First-principles data

Calculations on cesium potassium zinc selenide (Cs3KZnSe3) (P31c) with r²SCAN+rVV10 yield a unit cell volume (Z = 2) of 597.6 Å³.